Simulation summary

[r2SCAN+rVV10] Al₂Ba₃P₄ (C2/c), calculated at 300 K: frequency at which the normalised accumulated lattice thermal conductivity for 100 nm crystallites reaches 50% = 41 cm-1, frequency at which the normalised accumulated lattice thermal conductivity for 100 nm crystallites reaches 90% = 187 cm-1
[r2SCAN+U] CaFe2Si4O12 (C2), at 600 K: frequency at which the normalised accumulated lattice thermal conductivity for 100 nm crystallites reaches 50% = 90 cm-1, frequency at which the normalised accumulated lattice thermal conductivity for 100 nm crystallites reaches 90% = 405 cm-1
[r2SCAN+rVV10] BiSbTe (Pnma), calculated at 600 K: frequency at which the normalised accumulated lattice thermal conductivity for 100 nm crystallites reaches 50% = 36 cm-1, frequency at which the normalised accumulated lattice thermal conductivity for 100 nm crystallites reaches 90% = 113 cm-1
[DFT-r2SCAN] CaCuGeO₄·H₂O (P2₁/c), calculated at 300 K: frequency at which the normalised accumulated lattice thermal conductivity for 100 nm crystallites reaches 50% = 76 cm-1, frequency at which the normalised accumulated lattice thermal conductivity for 100 nm crystallites reaches 90% = 186 cm-1
[r2SCAN+rVV10] Ge3SeS2 (P21/m), at 300 K: frequency at which the normalised accumulated lattice thermal conductivity for 100 nm crystallites reaches 50% = 65 cm-1, frequency at which the normalised accumulated lattice thermal conductivity for 100 nm crystallites reaches 90% = 109 cm-1
[DFT-r2SCAN] Ca₃Na₂O₁₀Si₃ (C2/c), calculated at 600 K: frequency at which the normalised accumulated lattice thermal conductivity for 100 nm crystallites reaches 50% = 74 cm-1, frequency at which the normalised accumulated lattice thermal conductivity for 100 nm crystallites reaches 90% = 282 cm-1
[r2SCAN+rVV10] BaAu2SnSe4 (I222), at 300 K: frequency at which the normalised accumulated lattice thermal conductivity for 100 nm crystallites reaches 50% = 28 cm-1, frequency at which the normalised accumulated lattice thermal conductivity for 100 nm crystallites reaches 90% = 74 cm-1
[r2SCAN+rVV10] ISSm (R3̄m), calculated at 300 K: frequency at which the normalised accumulated lattice thermal conductivity for 100 nm crystallites reaches 50% = 45 cm-1, frequency at which the normalised accumulated lattice thermal conductivity for 100 nm crystallites reaches 90% = 107 cm-1
[DFT-r2SCAN] Mg3NF3 (Pm-3m), at 600 K: frequency at which the normalised accumulated lattice thermal conductivity for 100 nm crystallites reaches 50% = 163 cm-1, frequency at which the normalised accumulated lattice thermal conductivity for 100 nm crystallites reaches 90% = 369 cm-1
[DFT-r2SCAN] Ca₃Hf₂N₆Zr (C2/m), calculated at 600 K: frequency at which the normalised accumulated lattice thermal conductivity for 100 nm crystallites reaches 50% = 119 cm-1, frequency at which the normalised accumulated lattice thermal conductivity for 100 nm crystallites reaches 90% = 372 cm-1
[DFT-r2SCAN] half-Heusler TiNiGe (F-43m), at 600 K: frequency at which the normalised accumulated lattice thermal conductivity for 100 nm crystallites reaches 50% = 130 cm-1, frequency at which the normalised accumulated lattice thermal conductivity for 100 nm crystallites reaches 90% = 227 cm-1
[r2SCAN+rVV10] Tl2PbHfS4 (C2/c), at 300 K: frequency at which the normalised accumulated lattice thermal conductivity for 100 nm crystallites reaches 50% = 27 cm-1, frequency at which the normalised accumulated lattice thermal conductivity for 100 nm crystallites reaches 90% = 136 cm-1
[DFT-r2SCAN] O₆Pd₂Zr (P3̄1m), calculated at 300 K: frequency at which the normalised accumulated lattice thermal conductivity for 100 nm crystallites reaches 50% = 122 cm-1, frequency at which the normalised accumulated lattice thermal conductivity for 100 nm crystallites reaches 90% = 268 cm-1
[DFT-r2SCAN] praseodymium niobate (C2/c), calculated at 300 K: frequency at which the normalised accumulated lattice thermal conductivity for 100 nm crystallites reaches 50% = 83 cm-1, frequency at which the normalised accumulated lattice thermal conductivity for 100 nm crystallites reaches 90% = 336 cm-1
[DFT-r2SCAN] BaHg2O2Cl2 (P4/mbm), at 300 K: frequency at which the normalised accumulated lattice thermal conductivity for 100 nm crystallites reaches 50% = 30 cm-1, frequency at which the normalised accumulated lattice thermal conductivity for 100 nm crystallites reaches 90% = 125 cm-1
[DFT-r2SCAN] Cu₃Nb₂O₈ (P1̄), calculated at 600 K: frequency at which the normalised accumulated lattice thermal conductivity for 100 nm crystallites reaches 50% = 65 cm-1, frequency at which the normalised accumulated lattice thermal conductivity for 100 nm crystallites reaches 90% = 311 cm-1